Crystal	Space group	Functional	Mean interband ε2 from 800 to 2500 nm
TiTaMo4	Cmmm	DFT-r2SCAN	40
MgTi2Ni3	P4/mmm	DFT-r2SCAN	30
MoMnCo	Imma	DFT-r2SCAN	58
Hf4Mn	I4/m	DFT-r2SCAN	38
BaNiSi	Pnma	DFT-r2SCAN	30
La2IrPd	Amm2	DFT-r2SCAN	20
Sc2MgPt9	P4/mmm	DFT-r2SCAN	27
CaW2Al4	I4/mmm	DFT-r2SCAN	28
PdPt4Au4	I4/mmm	DFT-r2SCAN	43
Y2Ni4GeAs3	P-4m2	DFT-r2SCAN	29
ZrCuSi2	I4/mmm	DFT-r2SCAN	27
HfTiAl	P63/mmc	DFT-r2SCAN	24
Mg7Sn5	C2/m	DFT-r2SCAN	14
LaAu2InGe	P4/nmm	DFT-r2SCAN	24
Mg5InBi4	C2/m	r²SCAN+rVV10	7.8
CaCoGa5	P4/mmm	DFT-r2SCAN	35
Y8ZnTe4S3	R-3m	r²SCAN+rVV10	20
LaZn2AlGe	P4/nmm	DFT-r2SCAN	36
Y8CP3Te4	R-3m	r²SCAN+rVV10	2.9
CoP	Cmc21	DFT-r2SCAN	25
Y2Ru12Si7	P-6	DFT-r2SCAN	49
ScCoSi2	Cmcm	DFT-r2SCAN	22
Zr2Ru5GeB2	P4/mbm	DFT-r2SCAN	20
SrZn2GaSi	Imm2	DFT-r2SCAN	17
TiMn6Ge6	P6/mmm	DFT-r2SCAN	35
Rh3Sb2As2	P21/c	DFT-r2SCAN	31
CaCu4As2	R-3m	DFT-r2SCAN	5.8
SrPt	P63/mmc	DFT-r2SCAN	9.5
Ba2ZnSi3	Fmmm	DFT-r2SCAN	13
CaFeBN	P4/nmm	DFT-r2SCAN	16
Ca2SnAs2	P4/mbm	r²SCAN+rVV10	28
YPt6Ga4	P-6m2	DFT-r2SCAN	29